- Sn4Ge3C [P-43m]: PW91 volume of the conventional unit cell 210.0 Å³, number of formula units Z 1
- GaTlCo4Fe2 [R-3m]: PET-OMat-S (machine-learned potential) volume of the conventional unit cell (hexagonal axes) 306.5 Å³, number of formula units Z 3